Calculated properties

compound; space group; theory; result
NaBe4As3; R-3m; GGA-PBE; "volume of the conventional unit cell (hexagonal axes, Z = 3) 388.3 Å³; volume per atom 16.18 Å³"
trigonal SnSi₂; #156; GGA-PBE; "cell volume 151.8 Å³; number of atoms in the cell 6"
monoclinic MnReFe₄Al₆; #12; PET-OMat-S (machine-learned potential); "unit cell volume 302.8 Å³; number of formula units Z 2"
triclinic Ag₈Cd₁₅Al₈ReO₃₂; #1; r²SCAN; volume of the unit cell (Z = 1) 908.2 Å³
KZn4As3; P4/mmm; optPBE-vdW; unit-cell volume (Z = 1) 182.1 Å³
orthorhombic Pt₂Te₃Se; #26; GGA-PBEsol; cell volume (12 atoms) 280.1 Å³
Ba2LaVO6; Cmc21; GGA-PBE; "volume of the conventional unit cell (Z = 4) 754.8 Å³; volume per atom 18.87 Å³"
hexagonal NbVCN; #187; LAK; "volume of the unit cell 85.05 Å³; number of formula units Z 2; volume per atom 10.63 Å³"